Simulation summary

At the DFT-r2SCAN level, a (0001)-oriented surface of Ge3Sb2O9 (P63/m) shows a valence band maximum below the vacuum level of 5.75 eV.

According to DFT-HSE06, a (101)-oriented surface of GaAgTeS (I212121) (top layer Ag, then S, from the bulk band edges) has a valence band maximum below the vacuum level of 5.77 eV.

According to DFT-HSE06, a (010)-oriented surface of Zn2MgTe3 (Cc) (top layer MgZnTe2, then ZnTe, from the bulk band edges) has a valence band maximum below the vacuum level of 5.82 eV.

At the r²SCAN+U level, the (010) surface of SrLaMnNbO6 (Pc) shows a valence band maximum below the vacuum level of 4.98 eV.